{"formula": "InGaN2", "sg": "Pmn2_1", "xc": "PET-OMat-S (machine-learned potential)", "volume of the unit cell [Å³]": 110.3, "number of formula units Z": 2}
{"formula": "Br", "sg": "I4/mmm", "xc": "r2SCAN+D3(BJ)", "unit cell volume [Å³]": 56.97, "number of atoms in the cell": 2}
{"formula": "MgAg6In", "sg": "Fm-3m", "xc": "r²SCAN", "unit-cell volume (32 atoms) [Å³]": 573.1}
{"formula": "Cu", "sg": "Fm-3m", "xc": "GGA-PBE", "unit cell volume [Å³]": 48.01, "number of atoms in the cell": 4}
{"formula": "Sc2PSe", "sg": "R-3m", "xc": "r²SCAN", "unit-cell volume (hexagonal axes, Z = 3) [Å³]": 235.2}
{"formula": "H8N2ClF", "sg": "F-43m", "xc": "MS2", "unit-cell volume (Z = 4) [Å³]": 378.1, "volume per atom [Å³]": 7.876}
{"formula": "BaB2SiS6", "sg": "P1", "xc": "GGA-PBEsol", "unit cell volume [Å³]": 186.5, "number of formula units Z": 1}
{"formula": "Li6Tl2P", "sg": "P-3m1", "xc": "r²SCAN", "volume of the unit cell (9 atoms) [Å³]": 152.5}
{"formula": "ZnCdPb2P3As", "sg": "P1", "xc": "MACE-MPA-0 (machine-learned potential)", "unit cell volume [Å³]": 215.4, "number of atoms in the cell": 8, "volume per atom [Å³]": 26.93}
{"formula": "CaBiAsO6", "sg": "P312", "xc": "SevenNet-0 (machine-learned potential)", "unit cell volume (9 atoms) [Å³]": 123.3, "volume per atom [Å³]": 13.70}
{"formula": "NdSmTe3", "sg": "Pnma", "xc": "r2SCAN+rVV10", "unit cell volume [Å³]": 637.8, "number of atoms in the cell": 20, "volume per atom [Å³]": 31.89}
{"formula": "Sc4Pt4Si7", "sg": "I4/mmm", "xc": "r²SCAN", "cell volume [Å³]": 963.6, "number of formula units Z": 4}
{"formula": "FeCo2Pd", "sg": "C2/m", "xc": "EAM (force field)", "unit cell volume (8 atoms) [Å³]": 97.18, "volume per atom [Å³]": 12.15}
{"formula": "Sc2HfRu3", "sg": "P-3m1", "xc": "r²SCAN", "cell volume V (12 atoms) [Å³]": 197.0}
{"formula": "MgZn2Te3", "sg": "Cc", "xc": "HSE06+D3", "unit cell volume [Å³]": 695.8, "number of formula units Z": 4}
{"formula": "LaNb3Ga2B4", "sg": "P2/c", "xc": "r²SCAN", "volume of the unit cell [Å³]": 1183, "number of formula units Z": 8, "volume per atom [Å³]": 14.79}
{"formula": "Hf2ZnGa3", "sg": "Cmmm", "xc": "r²SCAN", "conventional cell volume (12 atoms) [Å³]": 204.1, "volume per atom [Å³]": 17.01}
{"formula": "barium chlorite", "sg": "C2/m", "xc": "r²SCAN", "cell volume V (14 atoms) [Å³]": 243.3, "volume per atom [Å³]": 17.38}
{"formula": "wurtzite aluminum nitride", "sg": "P6_3mc", "xc": "r²SCAN", "cell volume [Å³]": 41.54, "number of formula units Z": 2}
{"formula": "GdU2O6F", "sg": "Aem2", "xc": "r²SCAN", "volume of the conventional unit cell [Å³]": 492.8, "number of formula units Z": 4}
{"formula": "Sr2HfSiO6", "sg": "Fm-3m", "xc": "MACE-MPA-0 (machine-learned potential)", "unit cell volume (Z = 4) [Å³]": 472.2, "volume per atom [Å³]": 11.81}
{"formula": "Ca4Y2Mn3Al9", "sg": "P-3m1", "xc": "r²SCAN", "volume of the unit cell [Å³]": 376.0, "number of formula units Z": 1}
{"formula": "PtZn4Ag4", "sg": "Cm", "xc": "HSE06", "unit-cell volume [Å³]": 288.3, "number of atoms in the cell": 18}
{"formula": "Li2CS3", "sg": "P6_3/mcm", "xc": "r²SCAN", "conventional cell volume [Å³]": 191.6, "number of formula units Z": 2, "volume per atom [Å³]": 15.96}